Simulation summary

KBaP in F-43m / DFT (PBEsol) / Voigt-Reuss-Hill Poisson ratio ν_VRH 0.298 / isotropic aggregate VP 3.668 km s⁻¹ / transverse sound velocity vt of the polycrystalline aggregate 1.968 km s⁻¹ / Debye temperature from elastic constants 198.5 K
SrO in P63/mmc / AM05 (remark: doubtful) / Voigt-Reuss-Hill Poisson ratio ν_VRH 0.339 / isotropic aggregate VP 4.998 km s⁻¹; vs observed: SrO (cubic, Fm-3m): Poisson's ratio = 0.21 (293 K, polycrystal average from single-crystal data); SrO (rock salt, Fm-3m): longitudinal speed of sound = 5.817 km/s (single crystal, 298 K, Hill average from single-crystal constants, ultrasonic pulse)
Ba2WInO6 in Fm-3m, lattice parameters set to Ba2WAlO6 values / optPBE-vdW / Voigt-Reuss-Hill Poisson ratio ν_VRH 0.324 / isotropic aggregate VP 6.738 km s⁻¹ / transverse sound velocity vt of the polycrystalline aggregate 3.437 km s⁻¹ / Debye temperature from elastic constants 490.1 K